formula	space group	case	method	volume per atom [Å³ per atom]
AgZn$_{2}$AlO$_{4}$	I-42m	-	LDA	11.7
Th$_{2}$Au$_{2}$Cd	P4/mbm	-	r2SCAN	25.5
CuPdNi2Al2	Amm2	-	MACE-MPA-0 (machine-learned potential)	12.7
AuCuO	P2$_{1}$/m	(100)-plane biaxial strain: -0.5%	r2SCAN	15.1